First-principles data

CrSiTe₃ (space group R3̄, no. 148) | r2SCAN+rVV10 | conventional cell volume (hexagonal axes, 30 atoms) 837.0 Å³
Ru3RhAl4 (space group I4/mmm) | DFT-r2SCAN | volume of the conventional unit cell (Z = 2) 211.7 Å³
Heusler Co₂MnGa (space group Fm3̄m, no. 225) | MACE-MPA-0 (machine-learned potential) | unit cell volume 189.4 Å³ | number of formula units Z 4
VRuIrSi3 (space group Pmm2) | r2SCAN+rVV10 | volume of the unit cell (6 atoms) 91.05 Å³
MgAl2O4 (space group Cmce) | DFT-HSE06 | unit cell volume (Z = 4) 287.4 Å³
NiSi₂O₅ (space group Pbcn, no. 60) | r2SCAN+U | unit cell volume 375.4 Å³ | number of atoms in the cell 32
ScInN₂ (space group C2/m, no. 12) | DFT-r2SCAN | unit cell volume 192.3 Å³ | number of formula units Z 4
KNaTe2 (space group P63/mmc) | r2SCAN+rVV10 | unit-cell volume 296.2 Å³ | number of atoms in the cell 8
C15H10BrFO3S (space group P-1) | r2SCAN+rVV10 | unit cell volume (Z = 2) 652.9 Å³
Re₃B (space group Cmcm, no. 63) | DFT (LDA) | unit-cell volume (16 atoms) 194.4 Å³
Mg4CuPdGe2 (space group P-6m2) | PET-OMat-S (machine-learned potential) | volume of the unit cell (Z = 1) 144.8 Å³ | volume per atom 18.10 Å³
AlGaO2 (space group Cc) | DFT-PBEsol | volume of the conventional unit cell 241.3 Å³ | number of formula units Z 4
AgZnHgGaS₂Se₂ (space group Cm, no. 8) | DFT-r2SCAN | cell volume V 380.7 Å³ | number of atoms in the cell 16
Y₄RuCl₄ (space group C2/c, no. 15) | r2SCAN+rVV10 | unit cell volume (36 atoms) 931.7 Å³
Y₃MgCo₈ (space group R3m, no. 160) | DFT-r2SCAN | volume of the unit cell (hexagonal axes, 36 atoms) 540.0 Å³
Ag₄Hg₂SiGeS₆Te₂ (space group Pm, no. 6) | DFT-PBEsol | unit cell volume (16 atoms) 381.0 Å³
Cu₂IrO₅ (space group Pnna, no. 52) | DFT-r2SCAN | conventional cell volume (Z = 4) 326.7 Å³
BaTaNO₂ (space group Imma, no. 74) | SevenNet-0 (machine-learned potential) | volume of the conventional unit cell (Z = 4) 283.9 Å³
Al2O3 (space group Pna21) | DFT-r2SCAN | volume of the unit cell 359.2 Å³ | number of atoms in the cell 40 | volume per atom 8.980 Å³
SnSSe (space group P-3m1) | r2SCAN+rVV10 | unit-cell volume 147.8 Å³ | number of atoms in the cell 6
Ba2Bi2O5 (space group Ima2) | DFT-PBEsol | volume of the unit cell 686.9 Å³ | number of formula units Z 4
Y2Mg4C3Se (space group P-3m1) | DFT-r2SCAN | conventional cell volume (Z = 1) 172.0 Å³
Ba₂SrO₃ (space group Immm, no. 71) | DFT-PBEsol | unit cell volume (12 atoms) 232.7 Å³
Ta₂PdS₆ (space group C2/m, no. 12) | PBE+D3(BJ) | conventional cell volume (Z = 2) 335.8 Å³
ZrSi₂ (space group P6₂22, no. 180) | r2SCAN+SOC | unit-cell volume 149.6 Å³ | number of formula units Z 3 | volume per atom 16.62 Å³
RbCl (space group P63/mmc) | DFT-PBE | cell volume 184.3 Å³ | number of formula units Z 2
BaAg2HfSe2S2 (space group C2) | r2SCAN-L | unit cell volume (Z = 2) 428.2 Å³ | volume per atom 26.76 Å³
TiCu₂Al (space group P6₃/mmc, no. 194) | r2SCAN-L | cell volume 112.0 Å³ | number of formula units Z 2 | volume per atom 14.00 Å³
Zr₃NbCN₃ (space group Amm2, no. 38) | DFT-r2SCAN | cell volume 191.2 Å³ | number of atoms in the cell 16
GeSi₇ (space group P4̄m2, no. 115) | GFN1-xTB (tight binding) | unit cell volume 177.9 Å³ | number of formula units Z 1
Heusler ZrRu₂Sn | MS-PBEl | unit cell volume (Z = 4) 265.4 Å³
BaSrGe (space group F4̄3m, no. 216) | DFT-HSE06 | unit-cell volume (Z = 4) 490.5 Å³ | volume per atom 40.88 Å³